Formula & Symmetry & Method & Spin moment per Cr atom [μ_B] \\
\hline
CCr2Ge MAX phase & P63/mmc & HSE06 hybrid DFT & 2.37 \\
TlCr5Se8 & C2/m & vdW-DF2 & 2.90 \\